## interface of GaN with AlN on a (0001) Al₀.₁₂₅Ga₀.₈₇₅N substrate
HSE06 + spin-orbit coupling results
remark: this method failed a lab check: barrier for holes
hole barrier from GaN into AlN: 0.535 eV
expt.: the interface of AlN with GaN (wurtzite): valence band offset 0.7 eV (GaN's edge is the higher, film, after rough correction for strain-induced piezoelectric fields, XPS)

## interface of Al₀.₆₈₇₅Ga₀.₃₁₂₅As with In₀.₃₁₂₅Al₀.₄₃₇₅Ga₀.₂₅As₀.₃₁₂₅P₀.₆₈₇₅ on a (001) GaAs substrate
HSE06 + spin-orbit coupling results
hole barrier from Al₀.₆₈₇₅Ga₀.₃₁₂₅As into In₀.₃₁₂₅Al₀.₄₃₇₅Ga₀.₂₅As₀.₃₁₂₅P₀.₆₈₇₅: 0.179 eV
calculated energy gap of Al₀.₆₈₇₅Ga₀.₃₁₂₅As: 1.954 eV
calculated energy gap of In₀.₃₁₂₅Al₀.₄₃₇₅Ga₀.₂₅As₀.₃₁₂₅P₀.₆₈₇₅: 2.035 eV

## InP/Al0.9375Ga0.0625P0.5Sb0.5 on InP(001)
HSE06 + spin-orbit coupling results
hole barrier from InP into Al₀.₉₃₇₅Ga₀.₀₆₂₅P₀.₅Sb₀.₅: -0.356 eV
calculated energy gap of InP: 1.384 eV
calculated energy gap of Al₀.₉₃₇₅Ga₀.₀₆₂₅P₀.₅Sb₀.₅: 1.392 eV

## interface of LaScO₃ with CaZr₀.₅Hf₀.₅O₃ on a (001) LaScO₃ substrate
a dielectric-dependent hybrid + spin-orbit coupling results
hole barrier from LaScO₃ into CaZr₀.₅Hf₀.₅O₃: 0.498 eV
calculated energy gap of LaScO₃: 6.168 eV
calculated energy gap of CaZr₀.₅Hf₀.₅O₃: 6.317 eV

## interface of Hg₀.₁₂₅Mg₀.₈₇₅S with GaAs₀.₁₈₇₅P₀.₄₃₇₅Sb₀.₃₇₅ on a (110) GaAs substrate
HSE06 + spin-orbit coupling results
hole barrier from Hg₀.₁₂₅Mg₀.₈₇₅S into GaAs₀.₁₈₇₅P₀.₄₃₇₅Sb₀.₃₇₅: -2.41 eV
calculated energy gap of Hg₀.₁₂₅Mg₀.₈₇₅S: 3.42 eV
calculated energy gap of GaAs₀.₁₈₇₅P₀.₄₃₇₅Sb₀.₃₇₅: 1.21 eV

## interface of β-Ga₂O₃ with β-AlIn₀.₂₅Ga₀.₇₅O₃ on a (2̄01) β-AlIn₀.₅Ga₀.₅O₃ substrate
a dielectric-dependent hybrid + spin-orbit coupling results
remark: this method failed a lab check: barrier for holes
hole barrier from β-Ga₂O₃ into β-AlIn₀.₂₅Ga₀.₇₅O₃: 0.0665 eV

## interface of GaAs with In₀.₄₃₇₅Al₀.₅₆₂₅P on a (110) GaAs substrate
HSE06 + spin-orbit coupling results
hole barrier from GaAs into In₀.₄₃₇₅Al₀.₅₆₂₅P: 0.796 eV
calculated energy gap of GaAs: 1.304 eV
calculated energy gap of In₀.₄₃₇₅Al₀.₅₆₂₅P: 2.196 eV

## Al0.625Ga0.375N/Al0.75Ga0.25N on In0.0625Ga0.9375N(0001)
HSE06 + spin-orbit coupling results
remark: this method failed a lab check: barrier for holes
hole barrier from Al₀.₆₂₅Ga₀.₃₇₅N into Al₀.₇₅Ga₀.₂₅N: 0.0678 eV

## interface of KTaO₃ with LaAl₀.₂₅Ga₀.₇₅O₃ on a (001) SrTiO₃ substrate
a dielectric-dependent hybrid + spin-orbit coupling results
hole barrier from KTaO₃ into LaAl₀.₂₅Ga₀.₇₅O₃: -0.227 eV
calculated energy gap of KTaO₃: 3.854 eV
calculated energy gap of LaAl₀.₂₅Ga₀.₇₅O₃: 5.949 eV

## interface of CaZr₀.₂₅Ti₀.₇₅O₃ with KSbO₃ on a (001) SrTiO₃ substrate
a dielectric-dependent hybrid + spin-orbit coupling results
hole barrier from CaZr₀.₂₅Ti₀.₇₅O₃ into KSbO₃: 0.441 eV
calculated energy gap of CaZr₀.₂₅Ti₀.₇₅O₃: 4.059 eV
calculated energy gap of KSbO₃: 1.436 eV

## interface of KTaO₃ with Ba₀.₅Sr₀.₅Zr₀.₅Sn₀.₅O₃ on a (001) PrScO₃ substrate
a dielectric-dependent hybrid + spin-orbit coupling results
hole barrier from KTaO₃ into Ba₀.₅Sr₀.₅Zr₀.₅Sn₀.₅O₃: 0.459 eV
calculated energy gap of KTaO₃: 3.677 eV
calculated energy gap of Ba₀.₅Sr₀.₅Zr₀.₅Sn₀.₅O₃: 6.722 eV

## Cd0.125Zn0.875O/ZnO on ZnO(0001)
HSE06 + spin-orbit coupling results
remark: this method failed a lab check: barrier for holes
hole barrier from Cd₀.₁₂₅Zn₀.₈₇₅O into ZnO: 0.075 eV

## interface of β-Al₀.₂₅Ga₁.₇₅O₃ with β-Al₁.₂₅Ga₀.₇₅O₃ on a (001) β-Al₁.₂₅Ga₀.₇₅O₃ substrate
a dielectric-dependent hybrid + spin-orbit coupling results
remark: this method failed a lab check: barrier for holes
hole barrier from β-Al₀.₂₅Ga₁.₇₅O₃ into β-Al₁.₂₅Ga₀.₇₅O₃: 0.173 eV

## interface of SrSnO₃ with SrZrO₃ on a (001) SrSnO₃ substrate
a dielectric-dependent hybrid + spin-orbit coupling results
hole barrier from SrSnO₃ into SrZrO₃: -0.113 eV
calculated energy gap of SrSnO₃: 4.28 eV
calculated energy gap of SrZrO₃: 5.89 eV

## interface of NaNb₀.₅Sb₀.₅O₃ with NaTa₀.₅Sb₀.₅O₃ on a (001) NaTa₀.₅Sb₀.₅O₃ substrate
a dielectric-dependent hybrid + spin-orbit coupling results
hole barrier from NaNb₀.₅Sb₀.₅O₃ into NaTa₀.₅Sb₀.₅O₃: 0.139 eV
calculated energy gap of NaNb₀.₅Sb₀.₅O₃: 4.894 eV
calculated energy gap of NaTa₀.₅Sb₀.₅O₃: 5.507 eV

## interface of GaAs₀.₈₁₂₅P₀.₀₆₂₅Sb₀.₁₂₅ with Ge on a (110) GaAs substrate
HSE06 + spin-orbit coupling results
hole barrier from GaAs₀.₈₁₂₅P₀.₀₆₂₅Sb₀.₁₂₅ into Ge: -0.391 eV
calculated energy gap of GaAs₀.₈₁₂₅P₀.₀₆₂₅Sb₀.₁₂₅: 1.129 eV
calculated energy gap of Ge: 0.711 eV

## interface of β-Al₀.₇₅In₀.₂₅GaO₃ with β-Al₀.₂₅Ga₁.₇₅O₃ on a (2̄01) β-Ga₂O₃ substrate
a dielectric-dependent hybrid + spin-orbit coupling results
remark: this method failed a lab check: barrier for holes
hole barrier from β-Al₀.₇₅In₀.₂₅GaO₃ into β-Al₀.₂₅Ga₁.₇₅O₃: 0.093 eV

## interface of CdSe₀.₆₂₅Te₀.₃₇₅ with InAs₀.₃₁₂₅Sb₀.₆₈₇₅ on a (110) MgS₀.₁₂₅Te₀.₈₇₅ substrate
HSE06 + spin-orbit coupling results
remark: a layer has next to no gap
hole barrier from CdSe₀.₆₂₅Te₀.₃₇₅ into InAs₀.₃₁₂₅Sb₀.₆₈₇₅: -0.897 eV
calculated energy gap of CdSe₀.₆₂₅Te₀.₃₇₅: 1.053 eV
calculated energy gap of InAs₀.₃₁₂₅Sb₀.₆₈₇₅: -0.036 eV

## interface of GaN with In₀.₁₂₅Al₀.₅Ga₀.₃₇₅N on a (0001) GaN substrate
HSE06 + spin-orbit coupling results
remark: this method failed a lab check: barrier for holes
hole barrier from GaN into In₀.₁₂₅Al₀.₅Ga₀.₃₇₅N: 0.132 eV

## interface of LaAlO₃ with Y₀.₅Bi₀.₅AlO₃ on a (001) LaAlO₃ substrate
a dielectric-dependent hybrid + spin-orbit coupling results
hole barrier from LaAlO₃ into Y₀.₅Bi₀.₅AlO₃: -1.031 eV
calculated energy gap of LaAlO₃: 5.680 eV
calculated energy gap of Y₀.₅Bi₀.₅AlO₃: 4.260 eV

## interface of LaAl₀.₅In₀.₅O₃ with Sr₀.₅Pb₀.₅TiO₃ on a (001) LaAl₀.₅In₀.₅O₃ substrate
a dielectric-dependent hybrid + spin-orbit coupling results
hole barrier from LaAl₀.₅In₀.₅O₃ into Sr₀.₅Pb₀.₅TiO₃: -1.07 eV
calculated energy gap of LaAl₀.₅In₀.₅O₃: 6.27 eV
calculated energy gap of Sr₀.₅Pb₀.₅TiO₃: 2.60 eV

## interface of LaGaO₃ with BiAlO₃ on a (001) BiAlO₃ substrate
a dielectric-dependent hybrid + spin-orbit coupling results
hole barrier from LaGaO₃ into BiAlO₃: -1.071 eV
calculated energy gap of LaGaO₃: 5.243 eV
calculated energy gap of BiAlO₃: 2.973 eV

## Al0.875Ga0.125As0.75P0.25/Ge on Ge(110)
HSE06 + spin-orbit coupling results
hole barrier from Al₀.₈₇₅Ga₀.₁₂₅As₀.₇₅P₀.₂₅ into Ge: -1.255 eV
calculated energy gap of Al₀.₈₇₅Ga₀.₁₂₅As₀.₇₅P₀.₂₅: 1.979 eV
calculated energy gap of Ge: 0.716 eV

## interface of PbTiO₃ with CaHfO₃ on a (001) LaAl₀.₂₅Sc₀.₇₅O₃ substrate
a dielectric-dependent hybrid + spin-orbit coupling results
hole barrier from PbTiO₃ into CaHfO₃: 1.48 eV
calculated energy gap of PbTiO₃: 2.37 eV
calculated energy gap of CaHfO₃: 6.70 eV